Calculated properties

1. cadmium stannate (Cd₂SnO₄) [C2/m, no. 12]: HSE06 (remark: doubtful: it includes the strain energy of another functional's geometry) structural energy difference relative to the Pbam form 77.13 meV atom⁻¹